Within MACE-MPA-0 (machine-learned potential), ZrNiSi [P-62m] is found to have a minimum optical phonon frequency ω_min at the Γ point (imaginary modes negative) of 125.5 cm-1. Within r2SCAN + SOC, YCuOTe [P4/nmm] is found to have a spin splitting of the valence band of 0.00 meV, an α (VB spin splitting) of 0.00 eV Å, a conduction-band spin splitting of 0.00 meV and a k-linear conduction-band spin-splitting coefficient of 0.00 eV Å. Within r2SCAN meta-GGA, BaAuGa2Si [Imm2] is found to have an imaginary part of the interband dielectric function at 3 eV of 16 and an imaginary part of the interband dielectric function at 5 eV of 6.7. The point defect Au_Cd (site 1 of 2) in beryllium cadmium telluride (BeCd₃Te₄) [I-42m, tetragonal] (1-in-15 replacement) was studied in PBEsol+D3(BJ) (remark: doubtful), where its total spin moment per cell equals 0.016 Bohr magnetons and its maximum local spin moment equals 0.002 Bohr magnetons. Within r2SCAN meta-GGA, the (310) surface plane of niobium tungsten silicide (Nb₄WSi₃) [I4/mcm, tetragonal] is found to have a surface energy γ of 2.6 J m-2. y-YDS was studied in DD-RSH-CAM with spin-orbit coupling, where its calculated band gap equals 9.1 eV. SrPbSiS₄ [P2₁/m, monoclinic] was studied in r2SCAN+rVV10, where its distance to the convex hull equals 14 meV/atom, its E_coh equals 4.45 eV/atom, its mass density equals 4.44 g/cm^3 and its ΔEf with SOC equals -1.242 eV/atom. magnesium nickel nitride (Mg₂NiN₂) [C2/m, monoclinic] was studied in MS-B86bl, where its DOS near EF (about ±0.2 eV) equals 0.143 states/eV per atom. Y₄AlAt₅ [C2/m, monoclinic] was studied in r2SCAN+rVV10, where its principal EFG component Vzz at the Al site equals -0.56 ×10²¹ V/m², its asymmetry parameter η of the Al EFG tensor equals 0.53, its Al quadrupolar coupling magnitude equals 1.97 MHz and its highest nuclear quadrupole resonance frequency of aluminum equals 0.565 MHz. lithium chromium chloride (Li₅CrCl₈) [Cmmm, orthorhombic] was studied in r2SCAN+U, where its isochoric specific heat capacity (298 K) equals 0.863 J g⁻¹ K⁻¹. Within r2SCAN+rVV10, Pt₂SbS₆ [C2/m, monoclinic] is found to have a principal EFG component Vzz at the Sb site of 8.04 ×10²¹ V/m², an asymmetry parameter η of the Sb EFG tensor of 0.19, a Sb quadrupolar coupling magnitude of 106 MHz and a highest nuclear quadrupole resonance frequency of antimony of 31.4 MHz. CdZnTeSe [I2₁2₁2₁, orthorhombic] was studied in r2SCAN+rVV10, where its mean Cd Bader volume equals 23.0 Å³, its mean Zn Bader volume equals 15.8 Å³, its mean Te Bader volume equals 40.3 Å³ and its mean Se Bader volume equals 33.3 Å³.